Calculated properties

[r2SCAN+rVV10] Ra2PCl (space group R-3m): energy above hull = 0.0 meV/atom, cohesive energy = 3.90 eV/atom, density = 5.65 g/cm³, formation energy with spin-orbit coupling = -1.851 eV/atom
[r²SCAN] Zr4MnBi2 (space group I4/mcm), neutral Mn vacancy, Mn-rich: change of net moment = 7.3 μB
[r2SCAN+rVV10] Pd5RhTe12 (space group C2/m): states at Fermi level with spin-orbit coupling = 0.39 per eV per atom
[r²SCAN] Sc2Pd3Sn2 (space group R3m): absorption of a small sphere in water (400 to 700 nm) = 15 μm²/μm³, absorption of a small sphere in water (700 to 1350 nm) = 8.0 μm²/μm³
[r2SCAN+rVV10] titanium nitride (001) deposited on potassium bromide (110): spacing = 2.96 Å
[GGA-PBEsol] Fe5RhPt2 (space group P3m1): density of states within about 0.2 eV of the Fermi level = 1.465 states/eV per atom, spin polarisation near the Fermi level = -40.43 %, largest spin moment on one atom = 2.787 μB
[r²SCAN] La3AgZn3 (space group Imm2): absorption of a small sphere in water (400 to 700 nm) = 26 μm²/μm³, absorption of a small sphere in water (700 to 1350 nm) = 4.0 μm²/μm³
[r²SCAN] Y2Pd3AgSn4 (space group P-4m2): nearest neighbours (Pd–Sn) = 2.57 Å, nearest neighbours (Ag–Sn) = 2.70 Å, nearest neighbours (Y–Sn) = 3.32 Å
[r2SCAN with HSE06 band edges] sinoite (Si2ON2), As atom occupying a N lattice site, at the chemical potential limit most favorable to the defect (remark: further charges may be stable): formation energy with Fermi level in mid gap = 3.04 eV
[r2SCAN+U] Sr6MnIn(BO3)6 (space group P-1): rms displacement along one axis at 298 K (Sr) = 0.083 Å, rms displacement along one axis at 298 K (Mn) = 0.067 Å, rms displacement along one axis at 298 K (In) = 0.069 Å, rms displacement along one axis at 298 K (B) = 0.076 Å, rms displacement along one axis at 298 K (O) = 0.090 Å
[r²SCAN] CaAu4Al4 (space group P42/nmc): electrons per atom (filled shells, Au 5d) = 9.6, band centre from the Fermi level (filled shells, Au 5d) = -5.56 eV, electrons per atom (filled shells, Al 3p) = 2.5, band centre from the Fermi level (filled shells, Al 3p) = -3.79 eV
[r²SCAN] NbNi4Zn5 (space group P4/mmm): interband ε2 (0.5 eV) = 78, interband ε2 (0.75 eV) = 59, interband ε2 (1 eV) = 35, interband ε2 (1.25 eV) = 27, interband ε2 (1.5 eV) = 22, interband ε2 (2 eV) = 14
[r²SCAN] Ca3Ni2Pd6Pt (space group R-3m): net magnetic moment = 0.00 μB/atom
[r²SCAN] delafossite CuGaO2, at a temperature of 600 K: lattice thermal conductivity (a) = 9.6 W/(m K), lattice thermal conductivity (b) = 9.6 W/(m K), lattice thermal conductivity (c) = 16 W/(m K)
[r²SCAN] Ni6In2N (space group P4/mmm): bulk modulus = 178 GPa
[r2SCAN+rVV10] double perovskite Ca3TeO6 (10-2): surface energy = 1.42 J/m2